First-principles data

formula  space group  case  theory  remark  result
CaPtSe6  P-1, no. 2  lattice parameters set to BaPtSe6 values  PBEsol  doubtful  ⟨ε_∞⟩ 12.52; isotropically averaged refractive index n(λ → ∞) 3.538
PaNH2  Pmmn, no. 59  -  r2SCAN  -  energy above the convex hull 0.0 meV/atom; crystal binding energy relative to isolated atoms 5.01 eV/atom; volumetric mass density 10.02 g/cm^3; energy of formation including the spin-orbit interaction -1.073 eV/atom
corkite (PbFe3(PO4)(SO4)(OH)6)  -  -  r²SCAN+U  -  largest on-site spin moment (sphere-integrated) 4.01 Bohr magnetons
La2PtRhP2  P-6m2  -  r2SCAN  -  formation enthalpy -1.48 eV/atom
KNp6O18  P1  -  r²SCAN+U  -  oxygen 2p occupation number per atom 4.4; DOS-weighted average of E − E_VBM over occupied O 2p states -2.82 eV
HfNi2Si2  I4/mmm  at 20 GPa  HSE06  -  computed E_gap 0.00 eV
Sc4AlSiNO8  P2_1/c, no. 14  -  MACE-MPA-0 (machine-learned potential)  -  volume per atom 11.7 Å^3/atom
gamma-P3N5  -  at T = 300 K  r2SCAN  -  50% thermal conductivity accumulation frequency 173 1/cm; 90% thermal conductivity accumulation frequency 397 1/cm
Ta4CoCu  P4/mcc, no. 124  -  r2SCAN  -  electric field gradient (EFG) V_zz at tantalum nuclei 10.4 ×10²¹ V/m²; quadrupole asymmetry parameter for tantalum 0.53; Ta quadrupolar coupling constant C_Q (absolute value) 797 MHz; highest nuclear quadrupole resonance frequency of tantalum 166 MHz; electric field gradient (EFG) V_zz at cobalt nuclei 0.62 ×10²¹ V/m²; quadrupole asymmetry parameter for cobalt 0.00
GaAl2B2N5  Cm, no. 8  +1.8% [001]/[010] shear strain  r2SCAN  -  frequency of the lowest Γ-point optical mode (negative values denote imaginary frequencies) 182.0 1/cm
InGeO3  P-31m, no. 162  -  r2SCAN  -  conduction-band Fröhlich electron–phonon coupling constant 1.10; electron-polaron binding energy E_b 73 meV; electron polaron effective mass 0.31 m0; Frohlich coupling strength for holes 2.11; stabilisation energy of the hole polaron 142 meV; effective mass of the hole polaron 1.4 m0
BaN2F  Pmmn  -  r2SCAN  -  real relative permittivity (n² − k²) at 633 nm 1.0; absorptive part ε_2 of the complex permittivity for 633 nm light 0.02
BaLa5Ag6  Cmmm, no. 65  -  r2SCAN  -  DOS at the Fermi level 0.78 per eV per atom
CdInPSe  R3m, no. 160  Cd-site Dy, in the growth regime where the defect forms most readily  r²SCAN+rVV10 with HSE06 band edges  -  energy of formation for net charge +1 with the electron chemical potential at the VBM 0.21 eV; energy of formation for net charge 0 with the electron chemical potential at the VBM 1.56 eV
Cu2Au6Al  P42/mnm  -  r2SCAN  -  average Bader charge of Cu 0.40 e; average Bader charge of Au -0.48 e; average Bader charge of Al 2.08 e
AlPSeS3  P1, no. 1  -  HSE06  -  computed smallest direct gap 3.23 eV; computed electronic band gap E_g with SOC included 3.02 eV